* AuNa3S2 [R-3c, No. 167], at 300 K: r²SCAN lattice thermal conductivity (a) 1.6 W/(m K), lattice thermal conductivity (b) 1.6 W/(m K), lattice thermal conductivity (c) 2.7 W/(m K)
* InMnLa3S7 [P6_3, No. 173], at 600 K: r²SCAN lattice thermal conductivity (a) 0.70 W/(m K), lattice thermal conductivity (b) 0.70 W/(m K), lattice thermal conductivity (c) 0.98 W/(m K)
* RhLiS2 [P-3m1, No. 164], at 600 K: r²SCAN lattice thermal conductivity 4.5 W/(m K), isotopically pure lattice thermal conductivity 4.5 W/(m K), lattice thermal conductivity in 100 nm grains 3.8 W/(m K), lattice thermal diffusivity 1.8 mm²/s, isochoric heat capacity 2.55 MJ/(m³ K), heat capacity weighted anharmonic linewidth percent of frequency 6.8
* SiAsSe3 [R-3, No. 148], at 300 K: r2SCAN+rVV10 lattice thermal conductivity 1.8 W/(m K), isotopically pure lattice thermal conductivity 1.8 W/(m K), lattice thermal conductivity in 100 nm grains 1.3 W/(m K), lattice thermal diffusivity 1.2 mm²/s, isochoric heat capacity 1.47 MJ/(m³ K), heat capacity weighted anharmonic linewidth percent of frequency 2.3
* WGd6O12 [R-3, No. 148], at 300 K: r²SCAN lattice thermal conductivity 4.0 W/(m K), isotopically pure lattice thermal conductivity 4.0 W/(m K), lattice thermal conductivity in 100 nm grains 2.7 W/(m K), lattice thermal diffusivity 1.7 mm²/s, isochoric heat capacity 2.38 MJ/(m³ K), heat capacity weighted anharmonic linewidth percent of frequency 2.6
* Mg2CuO3 [C2/m, No. 12], at 600 K: r²SCAN lattice thermal conductivity (a) 8.6 W/(m K), lattice thermal conductivity (b) 8.4 W/(m K), lattice thermal conductivity (c) 7.5 W/(m K)
* EuLi2GeS4 [I-42m, No. 121], at 600 K: r²SCAN lattice thermal conductivity 1.3 W/(m K), isotopically pure lattice thermal conductivity 1.3 W/(m K), lattice thermal conductivity in 100 nm grains 1.1 W/(m K), lattice thermal diffusivity 0.65 mm²/s, isochoric heat capacity 1.95 MJ/(m³ K), heat capacity weighted anharmonic linewidth percent of frequency 5.7
* ZnCdMg2O4 [I-42m, No. 121], at 300 K: r²SCAN lattice thermal conductivity (a) 26 W/(m K), lattice thermal conductivity (b) 26 W/(m K), lattice thermal conductivity (c) 14 W/(m K)
* YAsS3 [Ama2, No. 40], at 600 K: r2SCAN+rVV10 lattice thermal conductivity (a) 0.86 W/(m K), lattice thermal conductivity (b) 0.79 W/(m K), lattice thermal conductivity (c) 0.57 W/(m K)
* ZnBaPF [P4/nmm, No. 129], at 300 K: r²SCAN lattice thermal conductivity 4.8 W/(m K), isotopically pure lattice thermal conductivity 4.9 W/(m K), lattice thermal conductivity in 100 nm grains 3.3 W/(m K), lattice thermal diffusivity 2.5 mm²/s, isochoric heat capacity 1.90 MJ/(m³ K), heat capacity weighted anharmonic linewidth percent of frequency 2.5
* 4H-MnBaO3, at 600 K: r2SCAN+U lattice thermal conductivity 3.4 W/(m K), isotopically pure lattice thermal conductivity 3.4 W/(m K), lattice thermal conductivity in 100 nm grains 2.7 W/(m K), lattice thermal diffusivity 1.1 mm²/s, isochoric heat capacity 3.04 MJ/(m³ K), heat capacity weighted anharmonic linewidth percent of frequency 3.2
* GaIrRuHf [F-43m, No. 216], at 300 K: r²SCAN lattice thermal conductivity 14 W/(m K), isotopically pure lattice thermal conductivity 15 W/(m K), lattice thermal conductivity in 100 nm grains 9.8 W/(m K), lattice thermal diffusivity 5.5 mm²/s, isochoric heat capacity 2.57 MJ/(m³ K), heat capacity weighted anharmonic linewidth percent of frequency 0.38
* 6H-ZnSe [P6_3mc, No. 186], at 300 K: r²SCAN lattice thermal conductivity (a) 16 W/(m K), lattice thermal conductivity (b) 16 W/(m K), lattice thermal conductivity (c) 13 W/(m K) [measured: ZnSe (F-43m): thermal conductivity 18 W/(m K) (300 K, CVD material); ZnSe (sphalerite, F-43m): thermal conductivity 19 W/(m K)]
* MnSiB2O6 [R-3, No. 148], at 300 K: r2SCAN+U lattice thermal conductivity 15 W/(m K), isotopically pure lattice thermal conductivity 15 W/(m K), lattice thermal conductivity in 100 nm grains 9.9 W/(m K), lattice thermal diffusivity 5.4 mm²/s, isochoric heat capacity 2.75 MJ/(m³ K), heat capacity weighted anharmonic linewidth percent of frequency 1.0
* SnPdS [Pca2_1, No. 29], at 600 K: r²SCAN lattice thermal conductivity 5.5 W/(m K), isotopically pure lattice thermal conductivity 5.6 W/(m K), lattice thermal conductivity in 100 nm grains 3.3 W/(m K), lattice thermal diffusivity 2.7 mm²/s, isochoric heat capacity 2.07 MJ/(m³ K), heat capacity weighted anharmonic linewidth percent of frequency 1.5
* ordered CaSe0.5S0.5 [R-3m, No. 166], at 600 K: r²SCAN lattice thermal conductivity 4.6 W/(m K), isotopically pure lattice thermal conductivity 4.7 W/(m K), lattice thermal conductivity in 100 nm grains 3.6 W/(m K), lattice thermal diffusivity 2.8 mm²/s, isochoric heat capacity 1.66 MJ/(m³ K), heat capacity weighted anharmonic linewidth percent of frequency 2.3
* I-MoCu2S4 [I-42m, No. 121], at 300 K: r2SCAN+rVV10 lattice thermal conductivity (a) 9.6 W/(m K), lattice thermal conductivity (b) 9.6 W/(m K), lattice thermal conductivity (c) 1.8 W/(m K)
* PbCrO4B [Pnma, No. 62], at 600 K: r2SCAN+U lattice thermal conductivity (a) 2.3 W/(m K), lattice thermal conductivity (b) 4.7 W/(m K), lattice thermal conductivity (c) 3.3 W/(m K)
* Zn2GeSe4 [I-42m], at 600 K: r²SCAN lattice thermal conductivity 3.2 W/(m K), isotopically pure lattice thermal conductivity 3.2 W/(m K), lattice thermal conductivity in 100 nm grains 2.1 W/(m K), lattice thermal diffusivity 1.9 mm²/s, isochoric heat capacity 1.66 MJ/(m³ K), heat capacity weighted anharmonic linewidth percent of frequency 2.4
* SrGeO3 [C2/c, No. 15], at 600 K: r²SCAN lattice thermal conductivity (a) 1.2 W/(m K), lattice thermal conductivity (b) 1.1 W/(m K), lattice thermal conductivity (c) 1.6 W/(m K)
* VO [Pmmn, No. 59], at 300 K: r2SCAN+U lattice thermal conductivity (a) 74 W/(m K), lattice thermal conductivity (b) 62 W/(m K), lattice thermal conductivity (c) 56 W/(m K)
* MgCaF4 [C2/c, No. 15], at 600 K: r²SCAN lattice thermal conductivity 2.5 W/(m K), isotopically pure lattice thermal conductivity 2.5 W/(m K), lattice thermal conductivity in 100 nm grains 2.3 W/(m K), lattice thermal diffusivity 0.77 mm²/s, isochoric heat capacity 3.23 MJ/(m³ K), heat capacity weighted anharmonic linewidth percent of frequency 7.3
* PtTe2 [P-3m1], at 600 K: r2SCAN+rVV10 (remark: metallic, and in good metals electrons carry most of the heat; by r2SCAN, their part is 22 W/(m K) at 300 K; the lattice part leaves out scattering by electrons, so may be too high) lattice thermal conductivity (a) 8.5 W/(m K), lattice thermal conductivity (b) 8.5 W/(m K), lattice thermal conductivity (c) 1.6 W/(m K)
* Ba2CoB2O6 [C2/m, No. 12], at 600 K: r2SCAN+U lattice thermal conductivity 1.4 W/(m K), isotopically pure lattice thermal conductivity 1.4 W/(m K), lattice thermal conductivity in 100 nm grains 1.3 W/(m K), lattice thermal diffusivity 0.47 mm²/s, isochoric heat capacity 2.89 MJ/(m³ K), heat capacity weighted anharmonic linewidth percent of frequency 7.1